Computed values

[PBEsol+DMFT] Nb3Au (space group P4/mmm): γ = 9.184 mJ/(mol K²) [measured: Nb3Au (A15, Pm-3n): Sommerfeld coefficient = 22.84 mJ/(mol K²)]
[DFT-r2SCAN] MgPt2Zn (space group P4/mmm): distance to the convex hull = 0.0 meV per atom, crystal binding energy relative to isolated atoms = 4.43 eV/atom, Fermi-level density of states = 0.22 per eV per atom, Sommerfeld constant without mass enhancement = 2.04 mJ/(mol K²), calculated density = 13.56 g/cm³, formation energy with SOC = -0.757 eV/atom